* YAlB4 (Cmmm): r2SCAN, harmonic, at constant volume harmonic heat capacity at 298 K by r2SCAN 96.0 J/(mol K)
* thorium dodecaboride (ThB12) (Fm-3m), element: Th: r2SCAN, harmonic, at constant volume harmonic heat capacity at 298 K by r2SCAN 170 J/(mol K)
* Hf4N5 (I4/m): r2SCAN, harmonic, at constant volume harmonic heat capacity at 298 K by r2SCAN 173.7 J/(mol K)
* La2Rh2Ge (C2/c): r2SCAN, harmonic, at constant volume harmonic heat capacity at 298 K by r2SCAN 122.0 J/(mol K)
* Mg2Si5O12 (I222): r2SCAN, harmonic, at constant volume harmonic heat capacity at 298 K by r2SCAN 293 J/(mol K)
* La6Sn3O2 (I4/mmm): r2SCAN+rVV10, harmonic, at constant volume harmonic heat capacity at 298 K by r2SCAN 262 J/(mol K)
* MgZn7Se8 (F-43m): r2SCAN, harmonic, at constant volume harmonic heat capacity at 298 K by r2SCAN 376 J/(mol K)
* Na3In2 (P4_132): r2SCAN, harmonic, at constant volume harmonic heat capacity at 298 K by r2SCAN 122.0 J/(mol K)
* BaS8 (C2), element: Ba: r2SCAN, harmonic, at constant volume harmonic heat capacity at 298 K by r2SCAN 200.7 J/(mol K)
* CsSc7Ir6Pt2Al3Te2 (Pmmm): r2SCAN, harmonic, at constant volume harmonic heat capacity at 298 K by r2SCAN 487 J/(mol K)
* Mo3Co2BeC (Fd-3m): r2SCAN, harmonic, at constant volume harmonic heat capacity at 298 K by r2SCAN 144.2 J/(mol K)
* YRu2Si2 (I4/mmm): r2SCAN, harmonic, at constant volume harmonic heat capacity at 298 K by r2SCAN 109.5 J/(mol K)
* Sc7B8O3 (P-3m1): r2SCAN, harmonic, at constant volume harmonic heat capacity at 298 K by r2SCAN 310 J/(mol K)
* strontium digermanide (SrGe2) (I4_1/amd): r2SCAN, harmonic, at constant volume harmonic heat capacity at 298 K by r2SCAN 72.3 J/(mol K)
* Ag2WSe4 (I-42m), element: Ag: r2SCAN+rVV10, harmonic, at constant volume harmonic heat capacity at 298 K by r2SCAN 165.9 J/(mol K)
* Al2GeS (I-42d), element: Al: r2SCAN+rVV10, harmonic, at constant volume harmonic heat capacity at 298 K by r2SCAN 87.2 J/(mol K)
* SrScPt (P4/nmm): r2SCAN+rVV10, harmonic, at constant volume harmonic heat capacity at 298 K by r2SCAN 72.0 J/(mol K)
* La3RuIn (P6_3/mmc): r2SCAN, harmonic, at constant volume harmonic heat capacity at 298 K by r2SCAN 123.0 J/(mol K)
* TiV2C2 (Immm), element: C: r2SCAN, harmonic, at constant volume harmonic heat capacity at 298 K by r2SCAN 87.0 J/(mol K)
* CaNi2O4 (Pnma): r2SCAN, harmonic, at constant volume harmonic heat capacity at 298 K by r2SCAN 137.9 J/(mol K)
* calcite-type indium orthoborate (InBO3): r2SCAN, harmonic, at constant volume harmonic heat capacity at 298 K by r2SCAN 79.0 J/(mol K)
* Ti2InC MAX phase, element: In: r2SCAN, harmonic, at constant volume harmonic heat capacity at 298 K by r2SCAN 80.4 J/(mol K)
* HgMo2Te4 (R-3m): r2SCAN+rVV10, harmonic, at constant volume harmonic heat capacity at 298 K by r2SCAN 165.9 J/(mol K)
* MnP-type iridium monosilicide (IrSi): r2SCAN, harmonic, at constant volume harmonic heat capacity at 298 K by r2SCAN 43.8 J/(mol K)